Calculated properties

- Sn₂Cs₃Br₇ (No. 139): r²SCAN ion-clamped dielectric constant 5.06
- BaSiN₂ (No. 64): r2SCAN, averaged at 300 K direction-averaged hole mass 0.98 m_0
- BiLa₂Te (No. 166): GGA-PBEsol Allen–Dynes logarithmic average frequency 10.8 meV, λ × mean-squared phonon energy 35 meV²
- MnK₂I₄ (No. 11): r2SCAN+rVV10 calculated density 3.73 g/cc, E_hull (compound itself excluded from the hull) 11 meV atom⁻¹, atomization energy per atom 2.89 eV per atom